First-principles data

Crystal & Symmetry & Case & Theory & Result \\
\hline
HfZr$_{2}$ & P$\bar{6}$m2 & - & AM05 & ρλ figure of merit for basal-plane transport 11.56 10⁻¹⁶ Ω m²; ρ$_{0}$ × λ (∥ c) 13.65 10⁻¹⁶ Ω m² \\
ScAlB$_{4}$ & P6/mmm & 1 + 1 superlattice & DFT-PBEsol & ρλ figure of merit for basal-plane transport 15.67 10⁻¹⁶ Ω m²; ρ$_{0}$ × λ (∥ c) 7.916 10⁻¹⁶ Ω m²; polycrystalline Poisson's ratio ν (Hill average) 0.229; aggregate compressional wave velocity V$_{P}$ 10.35 km/s; polycrystalline transverse sound velocity 6.135 km/s; Debye temperature (elastic) 970.5 K \\
Nb$_{2}$TaMo$_{2}$ & I4/mmm & - & DFT-PBEsol & ρλ figure of merit for basal-plane transport 5.714 10⁻¹⁶ Ω m²; ρ$_{0}$ × λ (∥ c) 7.196 10⁻¹⁶ Ω m²; polycrystalline Poisson's ratio ν (Hill average) 0.340; aggregate compressional wave velocity V$_{P}$ 5.439 km/s; polycrystalline transverse sound velocity 2.678 km/s; Debye temperature (elastic) 351.2 K \\
Zn$_{2}$Y & P6/mmm & - & DFT-r2SCAN & ρλ figure of merit for basal-plane transport 15.07 10⁻¹⁶ Ω m²; ρ$_{0}$ × λ (∥ c) 7.226 10⁻¹⁶ Ω m² \\
La3Zn2 & I4/mmm & - & DFT-r2SCAN & ρλ figure of merit for basal-plane transport 15.87 10⁻¹⁶ Ω m²; ρ$_{0}$ × λ (∥ c) 60.36 10⁻¹⁶ Ω m²; polycrystalline Poisson's ratio ν (Hill average) 0.241; aggregate compressional wave velocity V$_{P}$ 3.142 km/s; polycrystalline transverse sound velocity 1.835 km/s; Debye temperature (elastic) 198.0 K \\
Sr$_{2}$RuRhGe$_{2}$ & P$\bar{4}$m2 & - & DFT-PBEsol & ρλ figure of merit for basal-plane transport 22.36 10⁻¹⁶ Ω m²; ρ$_{0}$ × λ (∥ c) 18.17 10⁻¹⁶ Ω m²; polycrystalline Poisson's ratio ν (Hill average) 0.199; aggregate compressional wave velocity V$_{P}$ 3.808 km/s; polycrystalline transverse sound velocity 2.335 km/s; Debye temperature (elastic) 271.6 K \\
tetragonal diplatinum silicide & - & +2% uniaxial strain along [001], other dimensions held & DFT-r2SCAN & ρλ figure of merit for basal-plane transport 16.92 10⁻¹⁶ Ω m²; ρ$_{0}$ × λ (∥ c) 6.584 10⁻¹⁶ Ω m²; E(ε) − E(0) 5.404 meV per atom; uniaxial stress (tension positive) 5.475 GPa \\
Ti$_{2}$TaCu & P4/mmm & - & DFT-PBEsol & ρλ figure of merit for basal-plane transport 5.963 10⁻¹⁶ Ω m²; ρ$_{0}$ × λ (∥ c) 10.06 10⁻¹⁶ Ω m² \\
HfZrC & P3m1 & - & DFT-r2SCAN & ρλ figure of merit for basal-plane transport 13.00 10⁻¹⁶ Ω m²; ρ$_{0}$ × λ (∥ c) 31.72 10⁻¹⁶ Ω m² \\
HfTiZrSn & P4mm & - & DFT-PBEsol & ρλ figure of merit for basal-plane transport 9.348 10⁻¹⁶ Ω m²; ρ$_{0}$ × λ (∥ c) 20.09 10⁻¹⁶ Ω m² \\
La$_{2}$CdCu & P4/mmm & on the lattice of La2AgCu & DFT-r2SCAN & ρλ figure of merit for basal-plane transport 13.85 10⁻¹⁶ Ω m²; ρ$_{0}$ × λ (∥ c) 14.47 10⁻¹⁶ Ω m² \\
Zr$_{3}$C$_{2}$N & P$\bar{3}$m1 & - & DFT-PBEsol & ρλ figure of merit for basal-plane transport 13.37 10⁻¹⁶ Ω m²; ρ$_{0}$ × λ (∥ c) 22.75 10⁻¹⁶ Ω m²; polycrystalline Poisson's ratio ν (Hill average) 0.202; aggregate compressional wave velocity V$_{P}$ 8.414 km/s; polycrystalline transverse sound velocity 5.144 km/s; Debye temperature (elastic) 729.6 K \\
alpha-Ti & P63/mmc & - & DFT-r2SCAN & ρλ figure of merit for basal-plane transport 13.04 10⁻¹⁶ Ω m²; ρ$_{0}$ × λ (∥ c) 10.38 10⁻¹⁶ Ω m² \\
scandium monotelluride & P4/nmm & - & DFT-r2SCAN & ρλ figure of merit for basal-plane transport 14.33 10⁻¹⁶ Ω m²; ρ$_{0}$ × λ (∥ c) 75.27 10⁻¹⁶ Ω m² \\